First-principles data

Q: What does DD-RSH-CAM give for a Li-on-Cd substitution in CdS (cadmium sulphide) (P63mc) (Wyckoff site 2b, x = 1/3, y = 2/3, z = 0.25)?
A: The transition level ε(+/-) measured from the VBM is 0.82 eV and the transition level ε(+/-) measured down from the CBM is 1.96 eV.

Q: What does HSE give for a C-on-O substitution in C-type dysprosia (remark: 4f levels left out)?
A: The transition level ε(4+/3+) measured from the VBM is 2.59 eV, the transition level ε(4+/3+) measured down from the CBM is 2.89 eV, the transition level ε(3+/2+) measured from the VBM is 2.61 eV, the transition level ε(3+/2+) measured down from the CBM is 2.87 eV, the transition level ε(2+/+) measured from the VBM is 3.12 eV and the transition level ε(2+/+) measured down from the CBM is 2.36 eV.

Q: What does DD-RSH-CAM give for a native O interstitial in CrVO4-type indium(III) phosphate (remark: further charges may be stable)?
A: The transition level ε(0/2-) measured from the VBM is 5.13 eV and the transition level ε(0/2-) measured down from the CBM is 1.49 eV.

Q: What does r²SCAN with HSE06 band edges give for an Au-site vacancy in SrAu2O4 (I41/a)?
A: The transition level ε(+/0) measured from the VBM is 0.91 eV, the transition level ε(+/0) measured down from the CBM is 2.35 eV, the transition level ε(0/-) measured from the VBM is 1.71 eV, the transition level ε(0/-) measured down from the CBM is 1.54 eV, the transition level ε(-/2-) measured from the VBM is 2.15 eV and the transition level ε(-/2-) measured down from the CBM is 1.10 eV.

Q: What does DD-RSH-CAM give for a F-site vacancy in SnF4 (tin tetrafluoride) (I4/mmm) (site multiplicity 4, Wyckoff letter e, coordinates 0 0 0.25) (remark: further charges may be stable)?
A: The transition level ε(+/-) measured from the VBM is 7.17 eV and the transition level ε(+/-) measured down from the CBM is 2.37 eV.

Task: estimate the HSE result for a Cl-on-O substitution in Li2PdO2 (Immm) (remark: further charges may be stable).
Answer: transition level ε(+/0) measured from the VBM 2.36 eV and transition level ε(+/0) measured down from the CBM 0.84 eV

Task: estimate the r²SCAN with HSE06 band edges result for a S antisite on the Ge site in K3Ge(OH)S3·H2O (P-1) (remark: further charges may be stable).
Answer: transition level ε(2+/0) measured from the VBM 1.54 eV, transition level ε(2+/0) measured down from the CBM 2.74 eV, transition level ε(0/2-) measured from the VBM 2.83 eV and transition level ε(0/2-) measured down from the CBM 1.44 eV

Task: estimate the HSE result for an O-site vacancy in GaVO4 (gallium vanadate) (C2/m) (atomic position 4i: 0.14, 0, 1.0).
Answer: transition level ε(2+/+) measured from the VBM 2.17 eV and transition level ε(2+/+) measured down from the CBM 1.55 eV

Q: What does r²SCAN+rVV10 with HSE06 band edges give for a Cd-site vacancy in ordered CdSn0.5Si0.5As2 (I-4) (crystallographic site 2c, frac. coords. [0, 0.5, 0.25]) (remark: further charges may be stable)?
A: The transition level ε(2+/2-) measured from the VBM is 0.10 eV and the transition level ε(2+/2-) measured down from the CBM is 0.81 eV.

Task: estimate the r²SCAN with HSE06 band edges result for a F-on-O substitution in Ag3BiO3 (I41) (Wyckoff site 8b, x = 0.04, y = 0.28, z = 0.65) (remark: further charges may be stable).
Answer: transition level ε(+/-) measured from the VBM 1.91 eV and transition level ε(+/-) measured down from the CBM 0.71 eV

Q: What does HSE give for a Ru atom occupying an In site (Ru_{In}) in a-InGaZnO (atomic ratio In:Ga:Zn:O = 14.3:14.3:14.3:57.1) (mean over sites) (remark: this method failed its lab check; a learned potential made the glass)?
A: The transition level ε(3+/2+) measured from the VBM is 0.21 eV, the transition level ε(3+/2+) measured down from the CBM is 2.48 eV, the transition level ε(2+/+) measured from the VBM is 1.31 eV, the transition level ε(2+/+) measured down from the CBM is 1.38 eV, the transition level ε(+/0) measured from the VBM is 2.32 eV and the transition level ε(+/0) measured down from the CBM is 0.37 eV.

Task: estimate the r²SCAN+rVV10 with HSE06 band edges result for a N-on-Se substitution in BiInSe3 (R3m) (Wyckoff site 3a, x = 0, y = 0, z = 0.39).
Answer: transition level ε(0/-) measured from the VBM 0.01 eV and transition level ε(0/-) measured down from the CBM 1.21 eV

Task: estimate the HSE result for C on O's site next to Ga on Si's site in α-quartz SiO2 (P3221) (remark: C_O–Ga_Si(+3) can rearrange into a lower defect; C_O–Ga_Si(+3) may not be converged; C_O–Ga_Si(+1) has rearranged away from the named sites; C_O–Ga_Si can rearrange into a lower defect; the host may rearrange around C_O–Ga_Si(+3)).
Answer: transition level ε(3+/+) measured from the VBM 1.65 eV and transition level ε(3+/+) measured down from the CBM 6.13 eV

Task: estimate the r²SCAN with HSE06 band edges result for a Zr-on-La substitution in LaTa3O9 (C2/m) (remark: further charges may be stable).
Answer: transition level ε(+/0) measured from the VBM 3.79 eV and transition level ε(+/0) measured down from the CBM 0.00 eV

Q: What does r²SCAN+rVV10 with HSE06 band edges give for Mn on Al's site in K3Al2As3 (P21/m)?
A: The transition level ε(+/0) measured from the VBM is 0.20 eV and the transition level ε(+/0) measured down from the CBM is 1.89 eV.

Task: estimate the HSE result for a Pt-on-Al substitution in Al18.18O63.64Zr18.18 glass (average over sites) (remark: this method failed its lab check; a learned potential made the glass).
Answer: transition level ε(2-/3-) measured from the VBM 3.68 eV, transition level ε(2-/3-) measured down from the CBM 1.59 eV, transition level ε(+/-) measured from the VBM 2.24 eV, transition level ε(+/-) measured down from the CBM 3.03 eV, transition level ε(-/3-) measured from the VBM 3.92 eV and transition level ε(-/3-) measured down from the CBM 1.36 eV

Q: What does DD-RSH-CAM give for interstitial N in Y2(CN2)3 (C2/m) (remark: further charges may be stable)?
A: The transition level ε(-/3-) measured from the VBM is 3.56 eV and the transition level ε(-/3-) measured down from the CBM is 0.98 eV.

Q: What does r²SCAN with HSE06 band edges give for a F-on-S substitution in AgZn2AlS4 (I-42m) (remark: further charges may be stable)?
A: The transition level ε(+/-) measured from the VBM is 2.35 eV and the transition level ε(+/-) measured down from the CBM is 0.74 eV.

Task: estimate the HSE result for an Ag antisite on the Sn site in Ag2SnSe2S (Cmc21).
Answer: transition level ε(-/2-) measured from the VBM 0.79 eV and transition level ε(-/2-) measured down from the CBM 0.03 eV

Q: What does HSE give for Bi on Sc's site in Bi3ScO6 (R-3) (site 3a at 0 0 0) (remark: further charges may be stable)?
A: The transition level ε(2+/0) measured from the VBM is 1.26 eV and the transition level ε(2+/0) measured down from the CBM is 2.21 eV.

Task: estimate the HSE result for P vacancy in Sn2P2Se6 (P21/c).
Answer: transition level ε(+/-) measured from the VBM 0.90 eV and transition level ε(+/-) measured down from the CBM 0.81 eV

Q: What does r²SCAN with HSE06 band edges give for a Li-on-Sr substitution in SrAl2Sb2O7 (R32) (remark: further charges may be stable)?
A: The transition level ε(0/-) measured from the VBM is 1.24 eV and the transition level ε(0/-) measured down from the CBM is 3.14 eV.

Q: What does HSE give for a C-on-O substitution in monoclinic zirconium dioxide (P21/c)?
A: The transition level ε(3+/2-) measured from the VBM is 2.95 eV and the transition level ε(3+/2-) measured down from the CBM is 2.26 eV.

Q: What does HSE give for a Cu-site vacancy in Cu2CdGeTeSe3 (Cm)?
A: The transition level ε(0/-) measured from the VBM is 0.04 eV and the transition level ε(0/-) measured down from the CBM is 0.76 eV.

Task: estimate the r²SCAN+rVV10 with HSE06 band edges result for an As-on-Te substitution in Rb2Te3 (Pnma) (crystallographic site 4c, frac. coords. [0.38, 0.25, 0.17]).
Answer: transition level ε(+/0) measured from the VBM 0.11 eV, transition level ε(+/0) measured down from the CBM 1.28 eV, transition level ε(0/-) measured from the VBM 0.99 eV and transition level ε(0/-) measured down from the CBM 0.39 eV

Task: estimate the HSE result for a N-on-S substitution in chalcopyrite silver thiogallate.
Answer: transition level ε(0/-) measured from the VBM 0.56 eV and transition level ε(0/-) measured down from the CBM 1.69 eV

Q: What does DD-RSH-CAM give for a N-on-Se substitution in AgCu2TaSe4 (P-42m)?
A: The transition level ε(0/-) measured from the VBM is 1.16 eV and the transition level ε(0/-) measured down from the CBM is 1.65 eV.

Q: What does r²SCAN with HSE06 band edges give for Te vacancy in MgGeTeO6 (P-31c) (remark: further charges may be stable)?
A: The transition level ε(3-/4-) measured from the VBM is 4.62 eV and the transition level ε(3-/4-) measured down from the CBM is 0.11 eV.

Q: What does r²SCAN with HSE06 band edges give for Cl on O's site in LiC2O2 (C2/m) (site 4h at 0 0.26 0.5) (remark: further charges may be stable)?
A: The transition level ε(+/0) measured from the VBM is 1.06 eV and the transition level ε(+/0) measured down from the CBM is 2.64 eV.

Task: estimate the r²SCAN+rVV10 with HSE06 band edges result for a F-on-Se substitution in 2H-molybdenum diselenide.
Answer: transition level ε(+/0) measured from the VBM 0.76 eV, transition level ε(+/0) measured down from the CBM 0.63 eV, transition level ε(0/-) measured from the VBM 1.36 eV and transition level ε(0/-) measured down from the CBM 0.03 eV

Task: estimate the r²SCAN+rVV10 with HSE06 band edges result for Se on Hg's site in MgHg2Se3 (Imm2) (remark: further charges may be stable).
Answer: transition level ε(2+/+) measured from the VBM 0.22 eV, transition level ε(2+/+) measured down from the CBM 0.75 eV, transition level ε(+/0) measured from the VBM 0.35 eV and transition level ε(+/0) measured down from the CBM 0.61 eV

Q: What does r²SCAN with HSE06 band edges give for a F-on-O substitution in KNa2BO3 (Pmmn) (Wyckoff site 2b, x = 0.25, y = 0.75, z = 0.96)?
A: The transition level ε(+/0) measured from the VBM is 3.95 eV, the transition level ε(+/0) measured down from the CBM is 0.73 eV, the transition level ε(0/-) measured from the VBM is 4.45 eV and the transition level ε(0/-) measured down from the CBM is 0.23 eV.